| Crystal | Symmetry | Method | Result |
|---|---|---|---|
| YTiGe | P4/nmm, tetragonal | r2SCAN+SOC | unit cell volume 126.0 Å³; number of atoms in the cell 6 |
| Pb2ZrSnO6 | P4mm | PBEsol | unit cell volume 140.6 Å³; number of atoms in the cell 10; volume per atom 14.06 Å³ |
| In₂RuAlO₆ | R3̄, rhombohedral | PBEsol | unit cell volume (hexagonal axes, 30 atoms) 320.1 Å³; volume per atom 10.67 Å³ |
| In2Ga3P4Sb | Cm | r²SCAN | unit cell volume (20 atoms) 479.7 Å³ |